Cs<sub>3</sub>RbN<sub>6</sub>I<sub>2</sub> (space group P4) | GGA-PBEsol | conventional cell volume 340.0 Å³ | number of formula units Z 1
BaSI (space group C2/m) | r²SCAN | conventional cell volume 446.3 Å³ | number of formula units Z 4
Ca6SiGeN6 (space group R3) | DFT-LDA | conventional cell volume (hexagonal axes) 632.1 Å³ | number of formula units Z 3
LaPdGeN (space group P4/nmm) | vdW-DF3-opt2 | conventional cell volume 139.5 Å³ | number of formula units Z 2 | volume per atom 17.44 Å³
Nb<sub>5</sub>C<sub>6</sub> (space group P6<sub>3</sub>/mcm) | PET-OMat-S (machine-learned potential) | conventional cell volume (22 atoms) 268.1 Å³
RuRh<sub>4</sub> (space group R-3m) | r²SCAN | conventional cell volume (hexagonal axes, 15 atoms) 205.1 Å³ | volume per atom 13.67 Å³
Cd<sub>2</sub>HgZn<sub>2</sub>S<sub>5</sub> (space group Cm) | r²SCAN | conventional cell volume 459.4 Å³ | number of formula units Z 2
Ti<sub>3</sub>WCu<sub>2</sub> (space group P4/mmm) | r²SCAN | conventional cell volume 89.72 Å³ | number of atoms in the cell 6